{"compound": "TiAuCl6", "space_group": "P-1", "system": "on the lattice of ZrAuCl6", "method": "r2SCAN+D3(BJ)", "softest optical mode frequency at q = 0 (negative if unstable) [cm-1]": 58.68}